Simulation summary

According to r2SCAN, VPd₉Sn₂ (space group P4/mmm) has a volume of 16 Å³/atom. At the r2SCAN level, LaRu₂C₂ (space group Fddd) shows an interband ε2 (3 eV) of 16 and an interband ε2 (5 eV) of 10. At the r2SCAN level, an interstitial S atom in ε-FeSi-type NiSi shows a volume that one added S atom takes up of 53.9 Å³ and a change of the cell's net moment with one S atom added of 0.00 μB. According to HSE06, Mg₂Pt₅Ge (space group Pbam) has a theoretical band gap of 0.0 eV. According to r2SCAN, the (150) surface of Mg4ZnSe5 (space group Cmc21) has a surface energy of 0.5 J/m2. According to r2SCAN, Cu₂ZnF₆ (space group Pnnm) has an elastic constant (C44) of 25.9 GPa, an elastic constant (C55) of 28.6 GPa and an elastic constant (C66) of 28.2 GPa. According to r2SCAN, antifluorite Ca₂Si has a lattice thermal conductivity along a at 300 K by the Boltzmann equation in r2SCAN of 8.94 W/(m K), a lattice thermal conductivity along b at 300 K by the Boltzmann equation in r2SCAN of 8.94 W/(m K), a lattice thermal conductivity along c at 300 K by the Boltzmann equation in r2SCAN of 8.94 W/(m K), a free path beyond which half of the heat is carried at 300 K by the Boltzmann equation in r2SCAN of 38.7 nm, a mean lattice thermal conductivity with one isotope of each element at 300 K by the Boltzmann equation in r2SCAN of 9.16 W/(m K) and a share of the heat-carrying phonons' scattering that is by four-phonon collisions at 300 K by the Boltzmann equation in r2SCAN of 5.3 %. According to r2SCAN+rVV10, KLiY2Cl8 (space group P2/m) has a mean electron effective mass of 2.00 m_e. At the r2SCAN level, RbTlMgF6 (space group Imma) shows a formation energy of -2.8 eV/atom. At the r2SCAN with HSE06 band edges level, substitutional K on the Ba site in Ba₂P₂TeO₉ (space group P1̄) (Wyckoff 2i, at 0.37 0.81 0.42 in direct coordinates) (remark: further charges may be stable) shows a zero phonon line (electron capture at charge 0) of 3.67 eV, a relaxation energy (electron capture at charge 0) of 1.35 eV, a mean phonon energy (electron capture at charge 0) of 69 meV, a lower bound on the Huang Rhys factor (electron capture at charge 0) of 19.7, a classical barrier to nonradiative capture (electron capture at charge 0) of 1.00 eV and an emission peak if radiative (electron capture at charge 0) of 2.32 eV. At the r2SCAN level, BaCuAs₂O₇ (space group P2₁/c) shows an energy above hull of 0.0 meV/atom, a cohesive energy of 4.60 eV/atom and a density of 4.79 g/cm³. According to PBEsol, FePdS₂ (space group P6̄m2) (uniaxial [0001] strain of -2%) has a density of states within about 0.2 eV of the Fermi level of 0.857 states/eV per atom, a mean Fermi velocity of 2.489 10⁵ m/s, an orbital moment of the most magnetic element of 0.044 μB and an energy relative to the unstrained cell of 6.482 meV/atom. According to DD-RSH-CAM, an O vacancy defect in X2-Y₂SiO₅ (space group C2/c) (8f site at (0.09, 0.5, 0.14)) (remark: further charges may be stable) has a transition level above valence band (+2/0) of 5.08 eV, a transition level below conduction band (+2/0) of 3.17 eV, a transition level above valence band (0/-1) of 7.48 eV, a transition level below conduction band (0/-1) of 0.77 eV, a transition level above valence band (-1/-2) of 7.88 eV and a transition level below conduction band (-1/-2) of 0.37 eV. At the r2SCAN+rVV10 level, K₂S₃(100) grown on Li₃NbO₄(110) shows a work of separation of 0.543 J/m², a shortest distance across of 2.43 Å and an interface dipole of 0.589 eV. At the r2SCAN + spin-orbit coupling level, p-type transport in massicot (PbO) shows a highest power factor over relaxation time (300 K) of 21 ×10¹⁰ W/(m K² s), a highest power factor over relaxation time (600 K) of 42 ×10¹⁰ W/(m K² s) and a highest power factor over relaxation time (900 K) of 54 ×10¹⁰ W/(m K² s). At the r2SCAN+rVV10 level, Pd₃B(010) grown on MgAl₂O₄(111) shows a shortest distance across of 2.11 Å and an interface dipole of 2.02 eV. At the r2SCAN level, Y₃SbO₇ (space group Cmcm) shows a percent change of axes for 1 percent of volume (a) of 0.41, a percent change of axes for 1 percent of volume (b) of 0.31 and a percent change of axes for 1 percent of volume (c) of 0.28. According to r2SCAN+U+rVV10, C₂H₆MnO₆ (space group P2₁/c) has a mean Bader charge (Mn) of 1.61 e, a mean Bader charge (H) of 0.46 e, a mean Bader charge (C) of 1.70 e and a mean Bader charge (O) of -1.29 e. According to HSE06, substitutional Li on the Cd site in MgCd₂Te₃ (space group Cc) (crystallographic site 4a located at 0.0, 0.42, 0.0) (remark: further charges may be stable) has a transition level above valence band (+1/-1) of 0.15 eV and a transition level below conduction band (+1/-1) of 2.00 eV. According to phonons alone in r2SCAN, at 300 K, LaZn₃Si (space group I4mm) (spin-orbit: if heavy) has a phonon-limited resistivity at 300 K in r2SCAN, with any correction for spin-orbit coupling of 23.93 μΩ cm and a mean free path of electrons at 300 K of 9.9 nm. At the PBEsol level, Nb2VSi2 (space group P4/mbm) shows a phonon-limited resistivity at 300 K of 50 μΩ cm. At the HSE06 level, rhombohedral BaCeO₃ (space group R3̄c) shows a theoretical least direct gap of 4.13 eV. When BaCeO3 (Pnma) is measured, the optical gap is 3.1 eV (powder, onset of absorption edge, air-annealed, optical transmission). According to LDA, HfInSe₂(112̄0) (space group R3m) (7.2 Å thick) has a theoretical band gap of 0.0 eV. According to r2SCAN0, NaBGeO₄ (space group I4̄) has a theoretical smallest direct gap of 7.981 eV.